Sc$_2$Ti$_2$NbC$_2$N$_3$ in R-3m by linear response in PBEsol → electron-phonon coupling strength 0.47